Calculated properties

With r2SCAN+rVV10, we obtain for ThPoO (P4/nmm) an energy above hull of 0.0 meV/atom, a cohesive energy of 6.63 eV/atom, a density of 10.16 g/cm³ and a formation energy with spin-orbit coupling of -2.697 eV/atom.